First-principles data

GaTi [Pnma, orthorhombic]; MS-PBEl (remark: doubtful: it includes the strain energy of another functional's geometry); formation enthalpy: -0.48 eV/atom
AlCo2Sc3 [P4/mmm, tetragonal]; DFT-r2SCAN; modulus of elasticity in shear: 64.0 GPa; modulus of elasticity: 156 GPa; transverse contraction ratio: 0.22; ρ: 4.57 g/cc; bulk modulus of elasticity: 91.7 GPa; A^U: 0.24
Al3Zn4PdLa2 [P-4m2, tetragonal]; DFT-r2SCAN; V_zz at the La nucleus: -3.46 ×10²¹ V/m²; EFG asymmetry parameter η at the La site: 0.51; unsigned quadrupole coupling constant (QCC) of La: 17.2 MHz; position of the highest-frequency peak in the lanthanum NQR spectrum: 3.60 MHz; V_zz at the Pd nucleus: 9.74 ×10²¹ V/m²; EFG asymmetry parameter η at the Pd site: 0.00
Zn10ScLa [Pmmm, orthorhombic]; DFT-r2SCAN; imaginary part of the dielectric constant due to interband transitions at 0.5 eV: 62; imaginary part of the dielectric constant due to interband transitions at 0.75 eV: 36; imaginary part of the dielectric constant due to interband transitions at 1 eV: 28; imaginary part of the dielectric constant due to interband transitions at 1.25 eV: 27; imaginary part of the dielectric constant due to interband transitions at 1.5 eV: 28; imaginary part of the dielectric constant due to interband transitions at 2 eV: 26